r2SCAN predicts that Y2CoAl3 (space group R-3m) has a shear modulus of 61.3 GPa, a Young's modulus of 149 GPa, a Poisson ratio of 0.21, a density of 4.63 g/cm³, a hydrostatic bulk modulus of 85.9 GPa and a universal anisotropy index of 0.00.

r2SCAN gives La3B15H2 (space group I4/mmm) a shear modulus of 108 GPa and a Young's modulus of 260 GPa.

r2SCAN predicts that LaMnTi2O6 (space group P42/nmc) has a shear modulus of 95 GPa and a Young's modulus of 245 GPa.

r2SCAN+rVV10 gives CaAl2Se4 (space group Cccm) a shear modulus of 23.1 GPa, a Young's modulus of 58.2 GPa, a Poisson ratio of 0.26, a density of 3.90 g/cm³, a hydrostatic bulk modulus of 38.7 GPa and a universal anisotropy index of 1.2.

r2SCAN predicts that VRhIrGa (space group I-4m2) has a shear modulus of 94.9 GPa, a Young's modulus of 252 GPa, a Poisson ratio of 0.33, a density of 12.6 g/cm³, a hydrostatic bulk modulus of 246 GPa and a universal anisotropy index of 0.61.

r2SCAN predicts that Ba6Sr8Ca (space group R-3) has a shear modulus of 5.0 GPa, a Young's modulus of 12.9 GPa, a Poisson ratio of 0.29, a density of 2.86 g/cm³, a hydrostatic bulk modulus of 10.0 GPa and a universal anisotropy index of 1.8.

r2SCAN+rVV10 gives Y6TiBi2 (space group P-62m) a shear modulus of 32.9 GPa, a Young's modulus of 82.4 GPa, a Poisson ratio of 0.25, a density of 6.27 g/cm³, a hydrostatic bulk modulus of 55.0 GPa and a universal anisotropy index of 0.40.

r2SCAN gives Ni2PdPt2 (space group C2/m) a shear modulus of 75.0 GPa, a Young's modulus of 201 GPa, a Poisson ratio of 0.34, a density of 15 g/cm³, a hydrostatic bulk modulus of 212 GPa and a universal anisotropy index of 0.75.

r2SCAN gives Fe2GeS4 (space group Pnma) a shear modulus of 30.0 GPa, a Young's modulus of 78.3 GPa, a Poisson ratio of 0.31, a density of 3.96 g/cm³, a hydrostatic bulk modulus of 66.8 GPa and a universal anisotropy index of 0.32.

r2SCAN+U gives Pb2ZnMoO6 (space group Imm2) a shear modulus of 27.1 GPa and a Young's modulus of 70.8 GPa.

r2SCAN gives Hf5TaRu6 (space group Immm) a shear modulus of 104 GPa, a Young's modulus of 268 GPa, a Poisson ratio of 0.30, a density of 14 g/cm³, a hydrostatic bulk modulus of 218 GPa and a universal anisotropy index of 0.20.

r2SCAN predicts that LaMgAuIn (space group F-43m) has a shear modulus of 13.5 GPa, a Young's modulus of 37.8 GPa, a Poisson ratio of 0.40, a density of 8.03 g/cm³, a hydrostatic bulk modulus of 64.1 GPa and a universal anisotropy index of 0.02.

r2SCAN gives AlTi4S8 (space group F-43m) a shear modulus of 38.3 GPa, a Young's modulus of 97.2 GPa, a Poisson ratio of 0.27, a density of 3.16 g/cm³, a hydrostatic bulk modulus of 70.7 GPa and a universal anisotropy index of 0.14.

r2SCAN predicts that Pr3Ni6Si2 (space group Im-3m) has a shear modulus of 57.2 GPa, a Young's modulus of 146 GPa, a Poisson ratio of 0.28, a density of 7.72 g/cm³, a hydrostatic bulk modulus of 111 GPa and a universal anisotropy index of 0.23.

r2SCAN predicts that MgTiAl2 (space group P4/mmm) has a shear modulus of 76.1 GPa, a Young's modulus of 177 GPa, a Poisson ratio of 0.17, a density of 3.12 g/cm³, a hydrostatic bulk modulus of 88.3 GPa and a universal anisotropy index of 0.19.

r2SCAN+rVV10 gives BeSiTe2 (space group R3m) a shear modulus of 19 GPa and a Young's modulus of 49 GPa.